Task: estimate the r²SCAN with HSE06 band edges result for a fluorine substitutional on sulfur in tetragonal Cu2MgTiS4 [I-42m, tetragonal] (remark: further charges may be stable).
Answer: unpaired electron number in the q = +1 state 0.00 and unpaired electron number in the q = 0 state 1

Task: estimate the PET-OMAD-S (machine-learned potential) result for tetragonal Al5P4Sb [I-4m2, tetragonal].
Answer: lowest zone-center optical phonon frequency (negative if imaginary) 65.01 1/cm

Q: What does r²SCAN+rVV10 shifted to the HSE06 gap give for triclinic Ru3(CO)6Cl6·8H2O [P-1, triclinic]?
A: The refractive index for 589 nm light polarised at an angle of 44° to the a-axis is 1.78, the 589 nm refractive index along an indicatrix axis inclined at 29° to b is 1.80 and the n at 589 nm along the indicatrix axis 45° from the crystallographic c axis is 1.83.

Task: estimate the r²SCAN result for tetragonal Ba2SrAg3 [P4/mmm, tetragonal].
Answer: position of the reflectivity dip 670 nm and reflectance at the dip minimum 29 %

Q: What does r²SCAN+rVV10 give for PbSn3Te4 [Pm-3m]?
A: The minimum Pb–Te interatomic distance is 3.19 angstrom and the minimum Sn–Te interatomic distance is 3.19 angstrom.

Q: What does r²SCAN+rVV10 give for monoclinic C12H10Br6CuN2O2 [P21/c, monoclinic]?
A: The magnitude of C_Q(Cu) is 25.2 MHz, the highest zero-field quadrupole resonance frequency of the Cu nuclei is 13.3 MHz, the O-site V_zz is 13.9 ×10²¹ V/m², the oxygen electric field gradient (EFG) asymmetry parameter is 0.84, the magnitude of C_Q(O) is 8.58 MHz and the highest zero-field quadrupole resonance frequency of the O nuclei is 2.33 MHz.

Q: What does r²SCAN+rVV10 with HSE06 band edges give for a vanadium substitutional on sodium in antifluorite sodium selenide [Fm-3m, cubic] (under the most favorable growth conditions for the defect)?
A: The energy of defect formation with the Fermi level at the gap centre is 0.95 eV.

Task: estimate the GGA-PBEsol result for rhombohedral CsIrS2 [R-3m, rhombohedral].
Answer: volume 22 A^3/atom

Q: What does r²SCAN + SOC give for holes in the valence band of tetragonal BaMg4Ge3 [P4/mmm, tetragonal] (remark: The undoped crystal's own electrons and holes change the coefficient by 10 μV/K or more up to 10²⁰ per cm³ at 300 K, up to 10²¹ at 600 K and up to 10²¹ at 900 K, and the second set's often at heavier doping and lower temperature too. Those values hang on the overlap, and on giving electrons and holes the same relaxation time. r2SCAN can close a real gap. HSE06 gives these bands no gap)?
A: The Seebeck coefficient at 600 K and a carrier concentration of 1e+18 cm⁻³ is 38 μV/K, the Seebeck coefficient at 600 K and a carrier concentration of 1e+19 cm⁻³ is 40 μV/K, the Seebeck coefficient at 600 K and a carrier concentration of 1e+20 cm⁻³ is 58 μV/K and the Seebeck coefficient at 600 K and a carrier concentration of 1e+21 cm⁻³ is 81 μV/K.

Task: estimate the HISS result for orthorhombic Ta3Rh5 [Cmmm, orthorhombic].
Answer: volume 15 A^3/atom

Task: estimate the HSE result for monoclinic BiMoO4F (20-1) [C2/m, monoclinic] (O-terminated, with Bi beneath, from the bulk band edges).
Answer: E_vac − E_CBM 3.1 eV

Q: What does r²SCAN with HSE06 band edges give for a gadolinium substitutional on barium in monoclinic BaZr2F10 [C2/c, monoclinic] (remark: further charges may be stable; 4f levels left out)?
A: The trap depth E_c − E_t (0/+1) is 1.97 eV.

Task: estimate the r²SCAN result for tetragonal NbCrPt6 [P4/mmm, tetragonal].
Answer: volume 15 A^3/atom

Q: What does r²SCAN + SOC give for cubic Co3Ni [Pm-3m, cubic]?
A: The m_orb(Co) for M ∥ a is 0.070 μB and the m_orb(Ni) for M ∥ a is 0.034 μB.

Task: estimate the GGA-PBEsol result for tetragonal Ni5Sn2 [P4/mmm, tetragonal].
Answer: heat of formation -0.1 eV/atom

Q: What does r²SCAN + SOC give for monoclinic As2SeS2 [P21/c, monoclinic] (remark: The undoped crystal's own electrons and holes change the coefficient by 10 μV/K or more up to 10¹⁸ per cm³ at 900 K, and the second set's often at heavier doping and lower temperature too. Those values hang on the gap, and on giving electrons and holes the same relaxation time. r2SCAN usually makes a gap too narrow. HSE06 gives these bands a gap of 1.80 eV)?
A: The S_undoped(600 K) with DOS scattering is -824 μV/K and the S_undoped(900 K) with DOS scattering is -626 μV/K.

Task: estimate the r²SCAN+rVV10 result for monoclinic Rb2Ce2PuS6 [C2/m, monoclinic].
Answer: Rb-site V_zz -4.71 ×10²¹ V/m², rubidium electric field gradient (EFG) asymmetry parameter 0.01, magnitude of C_Q(Rb) 15.2 MHz and highest zero-field quadrupole resonance frequency of the Rb nuclei 7.61 MHz

Task: estimate the r²SCAN result for cubic HfRhPtZn [F-43m, cubic].
Answer: Hf-5d N(E_F) per eV per Hf atom 0.57, Rh-4d N(E_F) per eV per Rh atom 0.92, Pt-5d N(E_F) per eV per Pt atom 0.41 and Zn-3d N(E_F) per eV per Zn atom 0.008

Task: estimate the r²SCAN result for hexagonal Er2Ni12As7 [P-6, hexagonal].
Answer: plasma energy ħω_p 1.94 eV, √⟨v_F²⟩ 1.91 ×10⁵ m/s, bulk resistivity × electron mean free path 27.8 ×10⁻¹⁶ Ω m², minimum plasma energy ħω_p 1.28 eV, maximum plasma frequency 2.84 eV and product of bulk resistivity and mean free path (ρ_0λ) along the optimal axis 14.5 ×10⁻¹⁶ Ω m²

Task: estimate the GGA-PBEsol result for MoPt3 [Pm-3m] (on the lattice of CrPt3) (remark: without LO-TO splitting).
Answer: top zone-centre optical mode 197 1/cm

Q: What does r²SCAN give for orthorhombic Ca2Ir3Ge5 [Ibam, orthorhombic]?
A: The product of resistivity and electron mean free path along the least favourable axis is 30.6 ×10⁻¹⁶ Ω m².

Task: estimate the GGA-PBEsol result for rhombohedral MgLa2HfO6 [R-3, rhombohedral].
Answer: volume 13 A^3/atom

Task: estimate the r²SCAN+rVV10 result for monoclinic Ni2Ag5 [C2/m, monoclinic].
Answer: electronic density of states near the Fermi level (within about 0.2 eV) 0.561 states/eV per atom

Q: What does GGA-PBEsol give for Al4Pt2GaSi [P-6m2]?
A: The volume is 16 A^3/atom.